| crystal | space group | case | method | result |
|---|---|---|---|---|
| Sr2Al6O11 | Pnnm | interstitial Sr, in the growth that favours it most | r2SCAN with HSE06 band edges | formation energy with Fermi level at valence band top (charge +2) -5.21 eV |
| YKHP₃O₁₀ | P1̄ | - | DFT-r2SCAN | elastic constant (C11) 120 GPa; elastic constant (C12) 30.2 GPa; elastic constant (C13) 26.0 GPa; elastic constant (C22) 76.6 GPa; elastic constant (C23) 23.9 GPa; elastic constant (C33) 79.8 GPa |